Calculated properties

compound; symmetry; case; method; remark; result; lab value
NiRh2Ge; Fmmm; -; DFT (r2SCAN); -; "real part ε1 of the complex permittivity for 633 nm light -1.0; optical dielectric constant (imaginary part, 633 nm) 30"; -
TlBiHf2B4O12; P-1; -; DFT (r2SCAN); -; formation energy -2.65 eV per atom; -
In5Ba2P5; Pnma; O atom occupying a P lattice site, site 4c at 0.38 0.25 0.51; r2SCAN+rVV10 with HSE06 band edges; -; "zero-phonon line for hole capture in charge state 0 0.54 eV; reorganization energy for hole capture by the q = 0 defect 0.16 eV; mean phonon energy ħω for hole capture at q = 0 20 meV; lower bound on the Huang–Rhys factor S for hole capture in charge state 0 8.1; crossing-point barrier for nonradiative multiphonon hole capture by the center in charge state 0 0.23 eV; emission peak energy for radiative hole capture in charge state 0 0.38 eV"; -
A15 PtTa3; -; -; TPSS; doubtful: it includes the strain energy of another functional's geometry; formation energy -0.39 eV per atom; -
Ir5NiZr6; Immm; -; DFT (r2SCAN); -; formation energy -0.79 eV per atom; -
AcYTl2S4; P2/m; -; r2SCAN+rVV10 shifted to the HSE06 gap; -; "computed offset of the absorption onset above the band gap 0.93 eV; direct absorption onset at α = 10 μm⁻¹ 3.78 eV; direct absorption coefficient at 589 nm 0.00 per μm; limiting efficiency of a 0.5-micrometre-thick solar cell based on the direct absorption spectrum 3.6 %"; -
MgPd2PtO6; Cmmm; Al on Mg's site; r2SCAN with HSE06 band edges; -; "ε(+/0) − Ev 0.47 eV; Ec − ε(+/0) 0.02 eV"; -
alpha-B; -; at 7.5 GPa; WC; -; computed band gap Eg 1.31 eV; B (β-rhombohedral, R-3m) at ambient pressure: band gap 1.5 eV (approximate)
P63/mmc Ti3Al (10-10)/P21/c ZrO2 (110); -; -; r2SCAN+rVV10; -; "minimum atom–atom distance between film and substrate 2.00 Å; dipole-induced potential shift at the interface 0.65 eV"; -
CuLuO2; P63/mmc; Hf atom occupying a Lu lattice site, 1 in 8; MS-PBEl; doubtful: it includes the strain energy of another functional's geometry; ΔE_sub 1.74 eV; -
C30H30HgN4; P-1; -; r2SCAN+rVV10; -; "Bader partial charge averaged over N sites -1.29 e; Bader partial charge averaged over H sites 0.04 e; Bader partial charge averaged over Hg sites 0.60 e; Bader partial charge averaged over C sites 0.12 e"; -
ScI4; P-1; -; vdW-DF-cx; -; "crystal density 4.37 g/cm³; energy relative to competing phases 52 meV/atom"; -
Cs2CdZnF6; Fm-3m; -; DFT (r2SCAN); -; "energy above hull (E_hull) 7 meV/atom; cohesion energy 3.67 eV per atom; crystal density 5.68 g/cm³"; -
FrBrCl; C2/m; at 4 GPa; DFT (PBEsol); -; volume per atom 33.4 Å3/atom; -
MnCuCaGe2; I-4m2; -; DFT (PBEsol); -; volume per atom 17.2 Å3/atom; -
Pd2Cu3Zn4; C2/m; -; DFT (r2SCAN); -; worst-axis resistivity scaling figure of merit ρ0 × λ 11.8 ×10⁻¹⁶ Ω m²; -
CuNi15Sb4; P4/mmm; -; DFT (r2SCAN); -; "Bader partial charge averaged over Ni sites -0.09 e; Bader partial charge averaged over Cu sites 0.03 e; Bader partial charge averaged over Sb sites 0.33 e"; -
MnFePdGa; F-43m; -; PBEsol+DMFT; -; "long-time d-shell moment in the paramagnet (maximum over sites) 3.476 μB; largest instantaneous d-electron local moment 3.651 μB"; -
AgTiB; Cmcm; -2.4% biaxial strain in the (100) plane; MACE-MPA-0 (machine-learned potential); -; softest optical mode frequency at q = 0 (negative if unstable) 112.4 cm⁻¹; -
V3Mn4Ga; Pmmm; -; DFT (r2SCAN); metallic, and in good metals electrons carry most of the heat; "K/μ 1.20; longitudinal elastic wave velocity (vl) 5.37 km s⁻¹; transverse sound velocity 3.37 km s⁻¹; Debye-averaged speed of sound 3.71 km s⁻¹; Debye temperature (ΘD) 463 K; minimum lattice thermal conductivity κ_min 1.2 W/mK"; -
Ga2MgTe4; C2; -; DFT (PBEsol); -; "onset energy of strong light absorption (abs. coeff. 10/μm) 1.944 eV; R at 589 nm 41.53 %; refractive index n (λ = 589 nm) 4.374; extinction coefficient k at 589 nm 1.021; refractive index n (λ = 193 nm) 1.257; extinction coefficient k at 193 nm 2.338"; -
ScAuSi; P-6m2; -; DFT (r2SCAN); -; "CIELAB lightness 77; color coordinate a* 1; CIE 1976 b* coordinate 0.00; metric chroma C*ab 1"; -
LiAsSe2; Cc; As vacancy; r2SCAN with HSE06 band edges; -; "zero-phonon line for hole capture in charge state 0 0.80 eV; reorganization energy for hole capture by the q = 0 defect 0.36 eV; mean phonon energy ħω for hole capture at q = 0 14 meV; lower bound on the Huang–Rhys factor S for hole capture in charge state 0 25.3; crossing-point barrier for nonradiative multiphonon hole capture by the center in charge state 0 0.14 eV; emission peak energy for radiative hole capture in charge state 0 0.45 eV"; -
Ni10HfSr; Pmmm; -; DFT (r2SCAN); -; "Sr 4d contribution to N(EF) in states per eV per Sr atom 0.22; Hf 5d contribution to N(EF) in states per eV per Hf atom 0.39; Ni 3d contribution to N(EF) in states per eV per Ni atom 0.73"; -
TaLaO4; Pbca; free holes; r2SCAN + SOC; -; "peak relaxation-time-normalized power factor at 300 K 16 ×10¹⁰ W/(m K² s); peak relaxation-time-normalized power factor at 600 K 31 ×10¹⁰ W/(m K² s); peak relaxation-time-normalized power factor at 900 K 35 ×10¹⁰ W/(m K² s)"; -
VNaCs2F6; C2/m; -; r2SCAN+U; -; "Cs 5p orbital occupancy per atom 5.9; occupied Cs 5p band centre relative to the VBM -7.61 eV; V 3d orbital occupancy per atom 2.9; occupied V 3d band centre relative to the VBM -2.35 eV; F 2p orbital occupancy per atom 5.7; occupied F 2p band centre relative to the VBM -4.43 eV"; -
Ni3Sr2O5; Immm; -; DFT (r2SCAN); -; net magnetic moment μ 0.40 μB/atom; -
Ti2CaBaN4; P4mm; -; DFT (r2SCAN); -; "density-of-states mass of conduction electrons 1.1 m₀; effective conduction band density of states (300 K) 2.8e+19 per cm³; energy distance from the lowest conduction band to the next 1.27 eV; valence-band hole effective mass 1.0 m₀; m*_DOS,h 3.4 m₀; hole effective density of states (Nv) at 300 K 1.6e+20 per cm³"; -
Al7Sr6O16F; I-42d; -; r2SCAN with HSE06 band edges; only lower bounds; "p-type limit of EF − EV 2.83 eV; n-type Fermi-level limit below the conduction band edge -0.06 eV"; -
C4H6MnO6; P212121; -; r2SCAN+U+rVV10; -; average electron effective mass 14.00 m₀; -
TiNi4Au; F-43m; at 10 GPa; MGGAC; -; "R at 589 nm 62.04 %; refractive index n (λ = 589 nm) 2.894; extinction coefficient k at 589 nm 3.916; refractive index n (λ = 193 nm) 1.105; extinction coefficient k at 193 nm 1.812"; -
Sc5Rh6Au; Immm; -; DFT (r2SCAN); -; bulk elastic modulus 158 GPa; -